Simulation summary

| formula | space group | method | result |
|---|---|---|---|
| Pt7Ca2 | R-3m | r2SCAN | Ca 3d PDOS at E_F (states/eV/Ca atom) 0.092; Pt 5d PDOS at E_F (states/eV/Pt atom) 0.45 |
| Rh7La3P2 | Cmmm | r2SCAN | La 5d PDOS at E_F (states/eV/La atom) 0.29; La 4f PDOS at E_F (states/eV/La atom) 0.047; Rh 4d PDOS at E_F (states/eV/Rh atom) 0.41; P 3p PDOS at E_F (states/eV/P atom) 0.23 |